formula, space group, case, theory, remark, result, observed
orthorhombic MnAlF5 (manganese aluminum fluoride), Immm, -, r2SCAN+U, -, max. atomic-sphere spin moment ms 4.18 μB, "MnAlF5 (phase not stated): ordered moment = 4.05 μB (for Mn, 1.2 K)"
tetragonal Hf-Rh-Au compound HfRhAu, I4mm, -, r2SCAN, -, Fermi-level DOS including spin-orbit effects 0.65 per eV per atom, -
rhombohedral Co-Ag-Sn compound Co2AgSn4, R-3m, -, PBEsol, without LO-TO splitting, highest-frequency Γ mode without LO–TO splitting 213 cm⁻¹, -
rhombohedral Y-Mg-Au-Zn compound Y4MgAuZn2, R-3m, -, r2SCAN, -, shear modulus μ 31.4 GPa; E-modulus 81.1 GPa; Poisson ratio 0.29; crystal density 6.17 g/cm^3; bulk modulus −V(∂P/∂V) 64.6 GPa; universal anisotropy index A^U 0.47, -
cubic Ta-W-Co compound TaW2Co, Fm-3m, -, LDA, not the ground state, magnetization M 0.31 μB per atom, -
cubic CoNi3Se4 (cobalt nickel selenide), P-43m, biaxially strained by -0.5% in the (110) plane, MACE-MPA-0 (machine-learned potential), -, elastic strain energy 0.208 meV atom⁻¹; mean in-plane stress σ∥ (positive = tensile) -0.361 GPa, -
K2PdF4, C2/m, holes, r2SCAN+SOC, "The holes are so heavy that they may hop rather than move in bands, which the calculation assumes", maximum PF/τ at room temperature 3.7 ×10¹⁰ W/(m K² s); maximum PF/τ at 600 K 3.0 ×10¹⁰ W/(m K² s); maximum PF/τ at 900 K 2.4 ×10¹⁰ W/(m K² s), -
rhombohedral La3ScO6 (lanthanum scandium oxide), R-3, C_i, "r2SCAN, against HSE06's band edges", -, donor level below the CBM 2.46 eV; acceptor charge transition level referenced to the VBM 3.77 eV; deepest defect level measured from the nearest band edge 2.54 eV, -